According to r²SCAN+rVV10 with HSE06 band edges, Si$_3$N$_4$ (10$\bar{1}$0) (P31c) covered by ScF$_3$ (110) (Pm$\bar{3}$m) has a valence band offset of ScF$_3$ with respect to Si$_3$N$_4$ of -3.96 eV and a conduction band offset of ScF$_3$ with respect to Si$_3$N$_4$ of -1.31 eV.